DFT results

Ni5PtFe2 [R3m, #160], Ru-for-Fe substitution (next to 6 Fe and 6 Ni), 25% Ru-doped | DFT (r2SCAN) | electronic density of states near the Fermi level (within about 0.4 eV): 1.038 states/eV per atom | spin polarization near the Fermi level: -59.52 % | total spin magnetic moment of the cell: 16.64 μ_B | maximum local spin moment: 3.044 μ_B
Mo2Nb [I4/mmm, #139] | DFT (r2SCAN) | shear modulus μ: 102 GPa | E: 268 GPa | Poisson's ratio (μ): 0.31 | ρ: 9.63 g cm⁻³ | bulk modulus B: 240 GPa | universal anisotropy index (5G_V/GR + KV/KR − 6): 0.36
TiNb5 [C2/m] | hybrid DFT (HSE06) | volume per atom: 17.7 Å³ per atom
AlCu2La5 [I4/mcm, #140] | DFT (r2SCAN) | C11: 61.9 GPa | C12: 38.0 GPa | C13: 30.4 GPa | C33: 49.2 GPa | C44: 16.0 GPa | C66: 15.1 GPa
Zr2N2S [P63/mmc] | DFT (r2SCAN) | K/μ: 2.20 | longitudinal speed of sound: 7.04 km s⁻¹ | vt: 3.74 km s⁻¹ | Debye-averaged speed of sound: 4.18 km s⁻¹ | Debye temperature (ΘD): 510 K | minimum phonon thermal conductivity: 1.4 W/mK
Al2Cr3VC2 [P3m1, #156] | DFT (r2SCAN) | worst-axis ρ0λ: 157 ×10⁻¹⁶ Ω m²
MgSc3Ir2 [P4/mmm], (110) surface, 8.8 Å film | HSEsol+SOC (remark: doubtful) | electronic density of states near the Fermi level (within about 0.2 eV): 0.672 states/eV per atom
ThPbI6 [P-31c, #163] | DFT (r2SCAN) | volume per atom: 49.4 Å³ per atom
CoBaN3 [C2/m, #12] | hybrid DFT (HSE06) | electronic contribution to the dielectric constant: 5.79 | RI: 2.41 | refractive index anisotropy (Δn): 1.249 | sub-bandgap reflectance: 0.170 | αe: 13.8 Å³ per formula unit
theta-alumina [C2/m, #12], Hf-Ga pair (Hf_Al–Ga_Al) | DFT (r2SCAN) | binding energy (energy released on pairing) for Ga_Al⁰ + Hf_Al⁺ → (Ga_Al-Hf_Al)⁺: -0.02 eV | binding energy (energy released on pairing) for Ga_Al⁰ + Hf_Al⁻ → (Ga_Al-Hf_Al)⁻: 0.79 eV
C8H5F3N2 [P32, #145] | r2SCAN+rVV10 | density of states effective mass for electrons: 7.5 m₀ | effective density of states at the conduction band edge at room temperature: 5.2e+20 per cm³ | splitting between the lowest and second-lowest conduction bands: 0.02 eV | hole eff. mass: 6.3 m₀ | hole DOS mass mdh: 11 m₀ | effective DOS Nv (T = 300 K): 8.6e+20 per cm³
V4Ag2SrO12 [P4/nbm, #125], T = 300 K | DFT (r2SCAN) | κL,a: 1.4 W/mK | b-axis lattice thermal conductivity: 1.4 W/mK | c-axis lattice thermal conductivity: 1.4 W/mK
Sc4Sr3O9 [R3, #146], valence-band holes | r2SCAN+SOC (remark: The holes are so heavy that they may hop rather than move in bands, which the calculation assumes) | maximum PF/τ at room temperature: 15 ×10¹⁰ W/(m K² s) | maximum PF/τ at 600 K: 19 ×10¹⁰ W/(m K² s) | maximum PF/τ at 900 K: 20 ×10¹⁰ W/(m K² s)
InHfCu2 [Fm-3m, #225] | PBEsol+SOC | ωp: 5.5 eV | r.m.s. band velocity at the Fermi level: 0.75 ×10⁶ m/s | logarithmic moment ωln of the Eliashberg function: 12 meV | Allen–Dynes root-mean-square phonon frequency ω2: 14 meV | electron-phonon coupling constant λ times mean square phonon energy: 55 meV² | energy below which phonons contribute 50% of the EPC constant λ: 11 meV
ZnPt2La [R-3m, #166] | DFT (r2SCAN) | volume-normalized absorption cross section of a small nanosphere in water (400–700 nm): 15 μm²/μm³ | volume-normalized absorption cross section of a small nanosphere in water (700–1350 nm): 6.0 μm²/μm³
PtSrGe3 [I4mm, #107] | DFT (r2SCAN) | Pt 5d orbital occupancy per atom: 9.0 | normalized first moment of the occupied Pt 5d projected density of states about EF: -4.09 eV | Ge 4s orbital occupancy per atom: 1.5 | normalized first moment of the occupied Ge 4s projected density of states about EF: -8.52 eV | Ge 4p orbital occupancy per atom: 2.9 | normalized first moment of the occupied Ge 4p projected density of states about EF: -3.54 eV
Ga2NiNa3O6 [C2/m, #12] | r2SCAN+U shifted to the HSE06 gap | calculated excess of the optical onset over the energy gap: 0.06 eV | photon energy hν at the 10 per micron onset of direct absorption: 3.32 eV | direct-transition absorption coefficient α(589 nm): 0.00 per μm | ideal solar cell efficiency η (thickness L = 0.5 μm, direct absorption): 5.3 %
cubic AlPt3 | DFT (LDA) | lowest ω_opt(Γ) (< 0 if imaginary): 106.4 cm-1
W3Mo4Cr [P4/mmm] | DFT (r2SCAN) | ΔHf: 0.07 eV atom⁻¹
FeBaAsO [P4/nmm, #129] | r2SCAN+SOC | anisotropy constant K: 0.46 MJ/m³ | anisotropy energy E_ani: 0.26 meV per magnetic atom
Sc2TeO6 (scandium tellurate) [P321, #150] | DFT (r2SCAN) | bulk modulus B0: 168 GPa
low-barium disilicate | DFT (r2SCAN) | ρ: 3.76 g cm⁻³ | energy relative to competing phases: -8 meV/atom | energy of cohesion: 6.37 eV atom⁻¹ [experiment: density 3.712 g/cm³ (sanbornite, single crystal)]
Pt7HfGe2 [I4/mmm, #139] | DFT (r2SCAN) | L* value: 80 | CIELAB a*: -1 | CIELAB b* (+ yellow, − blue): -1 | CIELAB chroma C*: 2
Ag2CoSc3 [Cmmm, #65], (001) in-plane biaxial strain of +2.4% | r2SCAN+rVV10 | calculated VBM–CBM gap: 0.00 eV